First-principles data

[HSE06 + SOC] junction between In₀.₆₂₅Al₀.₃₇₅P and AlAs₀.₆₂₅P₀.₃₇₅, (001) orientation, at the in-plane lattice constant of GaAs: CBM of AlAs₀.₆₂₅P₀.₃₇₅ relative to In₀.₆₂₅Al₀.₃₇₅P = -0.299 eV, VBM of In₀.₆₂₅Al₀.₃₇₅P relative to AlAs₀.₆₂₅P₀.₃₇₅ = 0.049 eV, calculated band gap Eg of In₀.₆₂₅Al₀.₃₇₅P = 2.185 eV, calculated band gap Eg of AlAs₀.₆₂₅P₀.₃₇₅ = 1.935 eV
[r²SCAN] magnesium metal (space group P6₃/mmc): real part of the dielectric constant at a wavelength of 633 nm = -31, imaginary relative permittivity (2nk) at 633 nm = 8.2
[r²SCAN] Ba₂InGa₃Al₄ (space group P4̄m2): g(EF) = 0.21 per eV per atom
[r²SCAN] delafossite YCuO₂ (space group R3̄m), neutral oxygen monovacancy, O-rich: unrelaxed formation energy E_f = 6.02 eV, change in total magnetic moment = 0.0 Bohr magnetons
[HSE12s] Mn₂HfWO₈ (space group Cmmm): largest local magnetic moment (spin contribution) = 3.836 Bohr magnetons
[r²SCAN] PbTa₄O₁₁ (space group R32): elastic modulus c11 = 232 GPa, elastic modulus c12 = 212 GPa, elastic modulus c13 = 105 GPa, elastic modulus c33 = 344 GPa, elastic modulus c44 = 97.8 GPa, elastic modulus c14 = -8.4 GPa
[r²SCAN] CuIrAl₁₀ (space group Pmmm): unit-cell parameter a = 2.843 angstrom, length of lattice vector b = 5.583 angstrom, unit-cell edge length c = 11.41 angstrom, volumetric mass density = 4.819 g/cm³, average nearest-neighbor distance ⟨dNN⟩ = 2.689 angstrom, shortest Cu nearest-neighbour distance = 2.587 angstrom
[HSE06 + SOC] Ag₂AlBO₄ (space group I4̄), free holes (remark: The holes are so heavy that they may hop rather than move in bands, which the calculation assumes): Seebeck coefficient at 300 K and a carrier concentration of 1e+18 cm⁻³ = 822 μV K⁻¹, Seebeck coefficient at 300 K and a carrier concentration of 1e+19 cm⁻³ = 623 μV K⁻¹, Seebeck coefficient at 300 K and a carrier concentration of 1e+20 cm⁻³ = 425 μV K⁻¹, Seebeck coefficient at 300 K and a carrier concentration of 1e+21 cm⁻³ = 227 μV K⁻¹